DFT results

Within r²SCAN+rVV10, ordered SrTe₀.₅S₀.₅ (space group R3̄m) is found to have an electric field gradient Vzz at S of -1.37 ×10²¹ V/m², a ηQ(S) of 0.00, a magnitude of e²qQ/h at the S site of 2.29 MHz and a highest ν_NQR(S) of 1.15 MHz.
WCo8 (space group I4/mmm) was studied in DFT-r2SCAN, where its density equals 10.7 g/cc.
The (010) surface of V3GeN (space group Cmcm) (ending in Ge over 2 V) was studied in DFT-r2SCAN, where its work function equals 4.68 eV.
Within DFT-PBEsol, BaThCuZnSi₂ (space group P3m1) is found to have an average energy of a set of vacancies of 1.94 eV.
ZrTiSi2 (space group Amm2) was studied in DFT-r2SCAN, where its density equals 4.973 g/cc, its mean nearest-neighbour distance equals 2.529 Å, its unit cell dimension a equals 3.679 Å, its cell parameter along the b axis equals 3.662 Å, its lattice parameter c equals 9.680 Å and its shortest Ti nearest-neighbor distance equals 2.664 Å.
Within DFT-r2SCAN, Mn₆FeIr (space group P4/mmm) is found to have a bulk modulus K of 124 GPa.
Within isotropic Eliashberg theory in PBEsol, ZrMoGe (space group Cmce) is found to have a superconducting Tc within the isotropic approximation to Eliashberg theory of 2.8 K.
BaSr2LaIn4 (space group R-3m) was studied in DFT-r2SCAN, where its stiffness coefficient c11 equals 66.4 GPa, its stiffness coefficient c12 equals 21.9 GPa, its stiffness coefficient c13 equals 14.9 GPa, its stiffness coefficient c33 equals 65.1 GPa, its stiffness coefficient c44 equals 16.4 GPa and its stiffness coefficient c14 equals -10.8 GPa.
Na₃Mn₂BiO₆ (space group C2) was studied in DFT-HSE06, where its calculated Eg equals 2.32 eV.
Li on Ca's site in Ca2SiS4 (space group Pnma) (site 4a at 0 0 0) was studied in r²SCAN with HSE06 band edges, where its zero-phonon line for electron capture in charge state 0 equals 3.15 eV, its structural relaxation energy after a defect of charge 0 captures an electron equals 0.81 eV, its mean phonon energy Eph for capture of an electron by the 0 charge state equals 37 meV, its Huang–Rhys factor S (lower bound, electron capture, q = 0) equals 22.0, its classical barrier for nonradiative electron capture in the 0 charge state equals 1.70 eV and its Eem (radiative e⁻ capture, initial charge 0) equals 2.34 eV.
A neutral B vacancy in Ba₃Rh₇B₂ (space group C2/m) (36 atoms per supercell) was studied in DFT-r2SCAN, where its average DOS within approximately ±0.4 eV of the Fermi level equals 0.844 states/eV per atom.
A Pt-on-Al substitution (next to 1 C and 3 N) in Al₆C₃N₂ (space group R3̄m) (1-in-24 replacement) was studied in DFT-PBEsol (remark: doubtful), where its energy of substitution equals 5.37 eV.